Simulation summary

According to r2SCAN, intermetallic SrCuSn (space group Imm2) has a density of states at the Fermi level of 0.39 per eV per atom.
According to r2SCAN, Pd$_{8}$ZnAs$_{2}$ (palladium zinc arsenide) (space group Cm) has a density of states at the Fermi level of 0.47 per eV per atom.
At the r2SCAN level, intermetallic Pd$_{4}$PtBi$_{2}$ (space group C2/m) shows a density of states at the Fermi level of 0.39 per eV per atom.
At the r2SCAN level, intermetallic HfV$_{5}$Mo$_{6}$ (space group Immm) shows a density of states at the Fermi level of 0.84 per eV per atom.
According to r2SCAN, La$_{2}$Ga$_{3}$Si (lanthanum gallium silicide) (space group Fmmm) has a density of states at the Fermi level of 0.37 per eV per atom.
According to r2SCAN, Hf$_{4}$AlC$_{2}$ (hafnium aluminum carbide) (space group Cmcm) has a density of states at the Fermi level of 0.39 per eV per atom.
At the r2SCAN level, Y$_{2}$Co$_{4}$Ge$_{3}$P (space group P4mm) shows a density of states at the Fermi level of 0.45 per eV per atom.
According to r2SCAN, intermetallic NiRh$_{3}$Ga (space group Cmcm) has a density of states at the Fermi level of 0.97 per eV per atom.
According to r2SCAN, intermetallic La$_{2}$Y$_{9}$Sc (space group P4/mmm) has a density of states at the Fermi level of 0.85 per eV per atom.
At the r2SCAN level, Zr10CoBi6 (space group P-31m) shows a density of states at the Fermi level of 0.79 per eV per atom.
According to r2SCAN, LaY2Rh2 (space group Cmcm) has a density of states at the Fermi level of 0.68 per eV per atom.
At the r2SCAN level, intermetallic BaSr$_{2}$CaCu (space group P4/mmm) shows a density of states at the Fermi level of 0.90 per eV per atom.